Calculations on Pd5Pt (space group P-6m2) with HSE yield a theoretical electronic band gap of 0.00 eV.